DFT-r2SCAN run on Mg3Zn3SeO5 (space group R32, No. 155) finished: volume of the conventional unit cell (hexagonal axes) = 469.3 Å³, number of formula units Z = 3